Calculated properties

| Formula | Space group | Theory | Wavelength (dip in reflectance) [nm] | Reflectance (dip in reflectance) [%] |
|---|---|---|---|---|
| Y2MgS3 | I4/mmm | r2SCAN | 580 | 38 |
| Ni2BiTe | P-6m2 | r2SCAN | 490 | 45 |
| V4WRu3 | Pmmm | r2SCAN | 550 | 61 |
| Hf3Ti3GaSb2 | P-62m | r2SCAN | 470 | 40 |
| Tm2Ni2In | Cmmm | r2SCAN | 390 | 45 |
| NdRhGe2 | Cmcm | r2SCAN | 430 | 38 |
| La6Ag5Au | Cmmm | r2SCAN | 600 | 50 |
| CaZn2 | Fd-3m | r2SCAN | 550 | 68 |
| VMn2Zn | P4/mmm | r2SCAN | 600 | 47 |
| Ti2V2C3 | C2/m | r2SCAN | 410 | 44 |
| MgAu2 | Cmcm | r2SCAN | 400 | 34 |
| TaNbSe | P4/nmm | r²SCAN+rVV10 | 440 | 39 |
| PaSe5 | Cmcm | r²SCAN+rVV10 | 680 | 28 |
| NbPt8 | I4/mmm | r2SCAN | 600 | 63 |
| ScHf6N8 | Fm-3m | r2SCAN | 490 | 7 |
| Ho2InGe2 | P4/mbm | r2SCAN | 530 | 49 |